Computed values

| Formula | Space group | Method | Result |
|---|---|---|---|
| Ti3Zn | I4/mmm | r²SCAN | resistivity times mean free path, ρλ (in the basal plane) 14.99 10⁻¹⁶ Ω m²; resistivity times mean free path, ρλ (along c) 16.46 10⁻¹⁶ Ω m² |
| MgTiCuIn | P4mm | r²SCAN | resistivity times mean free path, ρλ (in the basal plane) 15.92 10⁻¹⁶ Ω m²; resistivity times mean free path, ρλ (along c) 13.87 10⁻¹⁶ Ω m² |
| trigonal Mg3Zn2 | P-3m1 | GGA-PBEsol | resistivity times mean free path, ρλ (in the basal plane) 15.23 10⁻¹⁶ Ω m²; resistivity times mean free path, ρλ (along c) 21.79 10⁻¹⁶ Ω m²; Poisson's ratio (Hill average) 0.223; longitudinal speed of sound in a polycrystal 5.164 km/s; transverse speed of sound in a polycrystal 3.084 km/s; elastic Debye temperature 377.6 K |